Calculated properties

At the r2SCAN+rVV10 level, melt-quenched amorphous silicon calcium oxynitride (Ca/(Si+Ca) = 0.27, N/(N+O) = 0.35) (remark: a learned potential made the glass) shows a mass density ρm of 2.757 g/cc, a Young's modulus of elasticity of 98.876 GPa, a cation coordination number (mean) of 4.551, a mean bond length of 1.947 Å and a formation energy E_f of -2.383 eV per atom.
At the r2SCAN+rVV10 level, monoclinic CoPt2Te4 (C2/m, #12) shows a mass per unit volume of 9.93 g/cc, a formation energy with respect to competing phases of 130 meV atom⁻¹, a cohesive energy Ec of 4.13 eV per atom and a density of states at the Fermi energy of 0.40 per eV per atom.
At the r2SCAN+U level, rhombohedral Tl2CoMnO6 (R3, #146) shows a mass per unit volume of 9.07 g/cc and a formation energy with respect to competing phases of 36 meV atom⁻¹.
At the r²SCAN level, Cd2Sc2O5 (P-3) shows a mass per unit volume of 5.85 g/cc, a formation energy with respect to competing phases of 95 meV atom⁻¹ and a cohesive energy Ec of 5.32 eV per atom.
At the r2SCAN+rVV10 level, amorphous Si71Na19Al10 oxide (remark: a learned potential made the glass) shows a mass density ρm of 2.269 g/cc, a Young's modulus of elasticity of 56.330 GPa, a cation coordination number (mean) of 4.186, a mean bond length of 1.827 Å and a formation energy E_f of -2.921 eV per atom.
At the r²SCAN level, Sc2Pb (P4/nmm) shows a mass per unit volume of 6.711 g/cc, a nearest-neighbor distance averaged over all atoms of 3.028 Å, a unit-cell parameter a of 4.310 Å, a unit cell dimension c of 7.917 Å and a mean distance between the lead site and the 9 closest atoms of 3.083 Å.
According to r2SCAN+U, rhombohedral HgNiO2 (R-3m, #166) has a mass per unit volume of 9.34 g/cc and a formation energy with respect to competing phases of 12 meV atom⁻¹.
At the r²SCAN level, triclinic La2Sn3 (P-1, #2) shows a mass per unit volume of 6.96 g/cc, a formation energy with respect to competing phases of -8 meV atom⁻¹, a cohesive energy Ec of 4.37 eV per atom and a density of states at the Fermi energy of 0.43 per eV per atom.